Ga2Sn4BiAs [Aem2, orthorhombic] by PET-OMat-S (machine-learned potential) => volume of the unit cell (32 atoms) 1052 Å³, volume per atom 32.88 Å³